Calculations on the (130) surface of Zr₂TiO₆ (Fddd, no. 70) with r2SCAN yield a surface energy of 0.9 J m-2.

Calculations on the (10-10) surface of YZr₂NbSnC₃ (P6₃mc, no. 186) with r2SCAN yield a surface energy of 1.7 J m-2.

With HSE06, we obtain for the (11-20) surface of hafnium indium carbide (Hf₂InC) (R3m, no. 160) (6.6 Å film) (remark: doubtful: it includes the strain energy of another functional's geometry) a surface energy of 2.3 J m-2.

Calculations on the (110) surface of D022 TaNi₃ (I4/mmm, no. 139) (no spin) with r2SCAN yield a surface energy of 3.0 J m-2.

With LAK, we obtain for the (100) surface of PbSn₄Se₅ (C2/m, no. 12) (6.1 Å film) (remark: doubtful: it includes the strain energy of another functional's geometry) a surface energy of 0.2 J m-2.

Calculations on the (210) surface of Ag3SbO4 (P4122) with r2SCAN yield a surface energy of 0.8 J m-2.

With r²SCAN+rVV10, we obtain for the (10-10) surface of Rb₂MnHgCl₆ (R-3, no. 148) (8.4 Å film) (remark: not the ground state; doubtful: it includes the strain energy of another functional's geometry) a surface energy of 0.2 J m-2.

Calculations on the (041) surface of Sr₅Al₂As₆ (Pbam, no. 55) (terminated by Al over As) with r²SCAN+rVV10 yield a surface energy of 0.8 J m-2.